Calculated properties

Crystal, Space group, Theory, Remark, Result
tetragonal RuMn₃, No. 123, r²SCAN, -, total spin moment 4.11 μB per formula unit
omeiite (OsAs2), Pnnm, r²SCAN+rVV10, -, total magnetic moment 0.00 μB per formula unit
monoclinic Ga₁₅La₈SbO₃₆, No. 8, r²SCANh, -, magnetic moment 0.00 μB per formula unit
hexagonal Al₂Pd₃La, No. 191, r²SCAN, -, net magnetic moment 0.00 μB/formula unit
trigonal IrNaRbBr₆, No. 149, r²SCAN+rVV10, -, magnetic moment 0.00 μB per formula unit
tetragonal Al₃NiMn₂, No. 123, GGA-PBEsol, other calculations of this phase find no net moment, total magnetic moment 4.18 μB/formula unit
orthorhombic In₃Sr₂, No. 43, r²SCAN, -, total magnetic moment per formula unit 0.00 μB
B19 PtTi, No. 51, GGA-PBE, -, total magnetic moment per formula unit 0.00 μB
monoclinic CsTaP₂O₈, No. 11, r²SCAN+rVV10, -, net magnetic moment 0.00 μB/formula unit
orthorhombic FeMoSc, No. 74, GGA-PBEsol, other calculations of this phase find no net moment, magnetic moment 0.72 μB per formula unit
rhombohedral SrRbCl₃, No. 148, r²SCAN+rVV10, -, net magnetisation 0.00 μB per formula unit
tetragonal Mn₄KAs₃, No. 123, r²SCAN+rVV10, -, magnetic moment 0.00 μB/formula unit
cubic Ni₈TiMg₃Ge₄, No. 221, r²SCAN, -, magnetic moment per formula unit 0.00 μB
rhombohedral PrKS₂, No. 166, HSE, other calculations of this phase find no net moment, magnetic moment per formula unit 2.0 μB
rhombohedral Y₃N₂, No. 166, r²SCAN+rVV10, -, total spin moment per formula unit 0.17 μB
cubic CuK₃S₂, No. 214, r²SCAN, -, total magnetic moment 0.00 μB/formula unit
monoclinic TaScMgO₅, No. 14, r²SCAN+U, -, net magnetisation per formula unit 0.00 μ_B
orthorhombic WO₂F₂, No. 26, r²SCAN+rVV10, -, net moment per formula unit 0.00 μB
UAl3, Pm-3m, r²SCAN+rVV10, in its own antiferromagnetic order, net moment per formula unit 0.00 μB
Sc3CNHCl, P2/m, r²SCAN+rVV10, -, magnetic moment 0.00 μB per formula unit
Ti8Co7Ir, I4/mmm, GGA-PBEsol, another spin order may be lower, magnetic moment 5.80 μB per formula unit
inverse Heusler CoFe₂Ge, -, LAK, -, total magnetic moment 6.41 μB/formula unit
cubic Co₄IrTi, No. 216, r²SCAN, doubtful, net magnetisation per formula unit 6.90 μ_B
NiAl, P213, r²SCAN, -, magnetic moment 0.00 μB/formula unit